## La4NS3Cl3 in P6_3mc
r2SCAN meta-GGA results
band-gap shift per unit pressure: -6.2 meV/GPa
computed ∂Eg/∂(ln V): 0.37 eV
computed direct-gap volume deformation potential aV: 0.40 eV
bulk modulus B: 59.9 GPa

## Ba3(VO)2(PO4)4 in P-1
r2SCAN meta-GGA results
electron effective mass m*: 6.80 m_0

## TaNbAs2O10 in Amm2, on the lattice of TaNbV2O10
DFT (PBEsol) results
remark: without LO-TO splitting
ω_max(Γ): 950 cm⁻¹

## hafnium disulphide, tellurium-on-sulfur substitution in a sheet, 1 in 24
HISS results
computed largest gap near EF: 2.267 eV
computed gap between the highest occupied and lowest unoccupied levels: 2.267 eV

## CaHf2O5 in P2_1/c, no spin
HSE06 hybrid DFT results
computed bandgap energy: 5.49 eV

## Ag9Zn2 in C2/m
MACE-MPA-0 (machine-learned potential) results
lowest zone-center optical phonon frequency (negative if imaginary): 53.99 cm⁻¹

## Si0.69Ca0.31O0.676N0.676 glass
r2SCAN+rVV10 results
remark: a learned potential made the glass
average Ca Born effective charge Z*: 2.40 e
average N Born effective charge Z*: -2.29 e
average O Born effective charge Z*: -1.97 e
average Si Born effective charge Z*: 3.09 e

## Ba4Ta2WO12 in R3m
r2SCAN meta-GGA results
static dielectric constant: 53.8